According to r2SCAN, HfZn8 (space group I4/mmm, tetragonal) has an electronic density of states N(EF) with SO coupling of 0.31 per eV per atom and a cohesive energy with SOC of 2.05 eV per atom. At the PBEsol with spin–orbit coupling level, PdPt2Sn4 (space group R-3m, rhombohedral) shows an electron–phonon coupling constant λ of 0.37, a share of the total EPC constant due to the three lowest-frequency phonon branches of 36 %, a Tc of 0.00 K, a Tc (anisotropic) of 0.10 K, an electronic specific heat coefficient γ including electron-phonon enhancement of 7.3 mJ/(K² mol of formula units) and a N(EF) for both spins of 0.32 per eV per atom. At the r2SCAN level, MnCo3B2 (space group Fmm2, orthorhombic) shows a V/N of 8.9 Å³ per atom. According to r2SCAN, Li3LaBi2S6 (space group C2/m, monoclinic) has an average Bader volume per Li atom of 4.1 Å³, an average Bader volume per La atom of 20.8 Å³, an average Bader volume per Bi atom of 21.4 Å³ and an average Bader volume per S atom of 31.8 Å³. At the r²SCAN+rVV10 with HSE06 band edges level, a PtSTe/WSe2 heterobilayer (remark: this method failed a lab check: barrier for holes) shows a valence-band edge of WSe2 above that of PtSTe of -0.250 eV. At the r2SCAN level, LiZrCu4 (space group F-43m, cubic) shows a V/N of 13.8 Å³ per atom. At the r2SCAN level, ordered ZnTe0.75S0.25 (space group Pmn2_1, orthorhombic) shows a density of 5.38 g/cm³, an E_hull (compound itself excluded from the hull) of 30 meV atom⁻¹ and a cohesive energy of the solid of 2.60 eV per atom. At the r2SCAN level, Mg2Pt9Zn (space group P4/mmm) shows a spectral width of the indefinite-permittivity range of 0.00 eV and a ⟨ε2^inter⟩ (800–2500 nm) of 36. According to r²SCAN+rVV10, SrBiSb (space group P21/m) has an elastic stiffness constant C44 of 24.1 GPa, an elastic stiffness constant C55 of 10.9 GPa, an elastic stiffness constant C66 of 31.3 GPa, an elastic stiffness constant C15 of 2.2 GPa, an elastic stiffness constant C25 of -1.3 GPa and an elastic stiffness constant C35 of -0.4 GPa. At the r²SCAN+rVV10 level, Ca2MgBiSb (space group Cmc21) shows an E above hull of 0.0 meV atom⁻¹, a cohesive energy of the solid of 3.30 eV per atom, a density of 4.81 g/cm³ and a ΔHf (incl. SOC) of -0.972 eV per atom. At the r²SCAN+rVV10 level, Rb3AlS3 (space group C2/m) shows an E above hull of 0.0 meV atom⁻¹, a cohesive energy of the solid of 3.70 eV per atom and a density of 2.93 g/cm³. At the r2SCAN level, Y4N3S (space group R-3m, rhombohedral) shows a λ at the reflectance dip of 610 nm and a reflectance at the dip of 4 %. According to HSE06 with spin–orbit coupling, holes in Zn4OS3 (space group P-43m) has an absolute Seebeck coefficient S(T = 300 K) at doping level N = 1e+18 cm⁻³ of 601 uV/K, an absolute Seebeck coefficient S(T = 300 K) at doping level N = 1e+19 cm⁻³ of 405 uV/K, an absolute Seebeck coefficient S(T = 300 K) at doping level N = 1e+20 cm⁻³ of 222 uV/K and an absolute Seebeck coefficient S(T = 300 K) at doping level N = 1e+21 cm⁻³ of 87 uV/K. At the r2SCAN level, RbLi2(OH)3 (space group P2_1/m, monoclinic) shows a Vzz at the Rb nucleus of 0.97 ×10²¹ V/m², a (Vxx − Vyy)/Vzz at the Rb site of 0.48, an unsigned quadrupole coupling constant (QCC) of Rb of 3.12 MHz, a highest Rb NQR frequency of 1.62 MHz, a Vzz at the Li nucleus of 0.12 ×10²¹ V/m² and a (Vxx − Vyy)/Vzz at the Li site of 0.98. According to r²SCAN+U, Gd2Ni2O5 (space group P4/mmm, tetragonal) has an E_f of -2.39 eV per atom. According to r2SCAN, Zr5AgPb3 (space group P63/mcm) has an abs. cross section per particle volume (small sphere in water, 400–700 nm) of 14 μm²/μm³ and an abs. cross section per particle volume (small sphere in water, 700–1350 nm) of 5.3 μm²/μm³.